compound  symmetry  functional  result
La2CoGaO6  R-3  r²SCAN+rVV10  volume 11 Å³ per atom
rhodium tetrafluoride (RhF4)  P21/c  r²SCAN+rVV10  hole mass (along c) 7.9 m_e; hole mass (along b) 15 m_e
Ba5IrAu2  C2/c  r²SCAN  plasma frequency 1.38 eV; rms Fermi velocity 2.36 ×10⁵ m/s; lowest plasma frequency 1.32 eV; highest plasma frequency 1.48 eV
C10H8CdN2O2S2  P21/c  r²SCAN+rVV10 shifted to the HSE06 gap  refractive index at 589 nm (at 11° from a) 1.80; refractive index at 589 nm (along b) 2.12; refractive index at 589 nm (at 33° from c) 2.24
B2 YbZn  Pm-3m  r²SCAN  interband ε2 (0.5 eV) 76; interband ε2 (0.75 eV) 74; interband ε2 (1 eV) 31; interband ε2 (1.25 eV) 30; interband ε2 (1.5 eV) 15; interband ε2 (2 eV) 8.5
BaMg2V2O8  R-3  r²SCAN  bulk modulus 74 GPa
Rb6ICl5  P-62m  GGA-PBEsol  static dielectric constant 6
hcp silver  -  r²SCAN  absorption of a small sphere in water (400 to 700 nm) 54 μm²/μm³; absorption of a small sphere in water (700 to 1350 nm) 0.65 μm²/μm³